Simulation summary

1. MgPbSnTe₃ [P3m1]: DFT-PBEsol softest optical mode frequency at q = 0 (negative if unstable) 51.62 cm-1
2. TaNbS [P4/nmm]: DFT-r2SCAN absorption cross section per unit volume of a small sphere in water from 400 to 700 nm 16 μm²/μm³, absorption cross section per unit volume of a small sphere in water from 700 to 1350 nm 4.4 μm²/μm³
3. NaAlPb₂O₆ [R3]: WC electron band mass 0.27 m_0
4. chalcopyrite AgGaS2 [I-42d]: DFT-r2SCAN powder SHG coefficient 13.1 pm/V, maximum second-order NLO coefficient d for co-polarized fundamental and SH waves 17.8 pm/V, Miller's ratio 0.090 pm/V